First-principles data

## LiMnPt2Sn2 [P-4m2]
DFT-r2SCAN results
cell volume (6 atoms): 118.8 Å³

## GeMgO3 [C2/m, No. 12]
PET-OMAD-S (machine-learned potential) results
conventional cell volume (20 atoms): 217.9 Å³

## HfO8Sn3 [P-4m2, No. 115]
MACE-MPA-0 (machine-learned potential) results
cell volume V (Z = 1): 139.2 Å³

## As12Co3Ni [R-3, No. 148]
DFT-r2SCAN results
unit-cell volume (hexagonal axes, Z = 3): 837.6 Å³

## hcp Y
DFT-r2SCAN results
unit cell volume: 67.07 Å³
number of atoms in the cell: 2
volume per atom: 33.53 Å³

## Sr5Zn4 [C2/m, No. 12]
DFT-r2SCAN results
conventional cell volume (18 atoms): 617.9 Å³
volume per atom: 34.33 Å³

## BiBrI2 [C2/m, No. 12]
r²SCAN+D4 results
unit-cell volume: 669.4 Å³
number of formula units Z: 4

## NiPZr2 [Amm2, No. 38]
DFT-r2SCAN results
volume of the unit cell: 133.5 Å³
number of formula units Z: 2
volume per atom: 16.69 Å³